Calculated properties

LaIrSb (Pnma) by r²SCAN → colour CIELAB (L*) 69, colour CIELAB (a*) 2, colour CIELAB (b*) -5, colour CIELAB (C*) 6
La2Ir4Sb3As (P-4m2) by r²SCAN → colour CIELAB (L*) 73, colour CIELAB (a*) 2, colour CIELAB (b*) 2, colour CIELAB (C*) 3
Ru2Ta3W (P4/mmm) by r²SCAN → colour CIELAB (L*) 81, colour CIELAB (a*) 0.00, colour CIELAB (b*) 1, colour CIELAB (C*) 1
ordered Ag2In0.5Ga0.5 (C2/m) by r²SCAN → colour CIELAB (L*) 87, colour CIELAB (a*) -1, colour CIELAB (b*) 0.00, colour CIELAB (C*) 1
MgNiPtSc (F-43m) by r²SCAN → colour CIELAB (L*) 76, colour CIELAB (a*) 4, colour CIELAB (b*) 13, colour CIELAB (C*) 14
Ca6PtZn5 (Cmmm) by r²SCAN → colour CIELAB (L*) 74, colour CIELAB (a*) 12, colour CIELAB (b*) 2, colour CIELAB (C*) 13
AlCoTa (P-62m) by r²SCAN → colour CIELAB (L*) 79, colour CIELAB (a*) 1, colour CIELAB (b*) 0.00, colour CIELAB (C*) 1
Pt6ThY (P4/mmm) by r²SCAN → colour CIELAB (L*) 83, colour CIELAB (a*) -5, colour CIELAB (b*) 0.00, colour CIELAB (C*) 5
Al8LaSc3 (P3m1) by r²SCAN → colour CIELAB (L*) 81, colour CIELAB (a*) 1, colour CIELAB (b*) 0.00, colour CIELAB (C*) 1
ScCuIn (P-62m) by r²SCAN → colour CIELAB (L*) 78, colour CIELAB (a*) -1, colour CIELAB (b*) 8, colour CIELAB (C*) 8
Al2InPdSc4 (R-3m) by r²SCAN → colour CIELAB (L*) 75, colour CIELAB (a*) 0.00, colour CIELAB (b*) 7, colour CIELAB (C*) 7
Ba3Ta2S7 (I4/mmm) by r2SCAN+rVV10 → colour CIELAB (L*) 53, colour CIELAB (a*) -1, colour CIELAB (b*) -13, colour CIELAB (C*) 13
Br6MnNaRb2 (Fm-3m) by r2SCAN+U+rVV10 → colour CIELAB (L*) 32, colour CIELAB (a*) -4, colour CIELAB (b*) -12, colour CIELAB (C*) 12
Pd9ScY2 (P4/mmm) by r²SCAN → colour CIELAB (L*) 78, colour CIELAB (a*) -2, colour CIELAB (b*) -8, colour CIELAB (C*) 8
PdSbTe4 (P2/m) by r2SCAN+rVV10 → colour CIELAB (L*) 89, colour CIELAB (a*) 1, colour CIELAB (b*) 5, colour CIELAB (C*) 6
Mo13Nb3 (Pm-3m) by r²SCAN → colour CIELAB (L*) 82, colour CIELAB (a*) 0.00, colour CIELAB (b*) 0.00, colour CIELAB (C*) 0.00